compound  symmetry  method  result
ZrAu9  C2/m, monoclinic  r2SCAN  interband ε2 at 3 eV 13; interband ε2 at 5 eV 7.0
IrPd2Al4  Cmmm  r2SCAN  interband ε2 at 3 eV 7.3; interband ε2 at 5 eV 7.3
Ga5Al4  I4/mmm, tetragonal  r2SCAN  interband ε2 at 3 eV 4.6; interband ε2 at 5 eV 0.88
WRh4Pt4  P1, triclinic  r2SCAN  interband ε2 at 0.5 eV 215; interband ε2 at 0.75 eV 127; interband ε2 at 1 eV 84; interband ε2 at 1.25 eV 67; interband ε2 at 1.5 eV 54; interband ε2 at 2 eV 38
Sr2Rh2Zn  Immm, orthorhombic  r2SCAN  interband ε2 at 3 eV 9.8; interband ε2 at 5 eV 3.6
Hf2Au2Al  Cmmm  r2SCAN  interband ε2 at 0.5 eV 73; interband ε2 at 0.75 eV 54; interband ε2 at 1 eV 33; interband ε2 at 1.25 eV 24; interband ε2 at 1.5 eV 19; interband ε2 at 2 eV 16
ScMnB4  P6/mmm, hexagonal  r2SCAN  interband ε2 at 3 eV 11; interband ε2 at 5 eV 7.9
Sc2Ru5B4  Pbam  r2SCAN  interband ε2 at 0.5 eV 16; interband ε2 at 0.75 eV 19; interband ε2 at 1 eV 16; interband ε2 at 1.25 eV 15; interband ε2 at 1.5 eV 15; interband ε2 at 2 eV 18